Crystal & Space group & Theory & ⟨m_h*⟩ (HSE06) [m_0] \\
\hline
luzonite-type In₀.₇₅Ga₀.₂₅As & No. 215 & HSE06 with spin-orbit coupling where it matters, averaged at 300 K, over all directions & 0.47 \\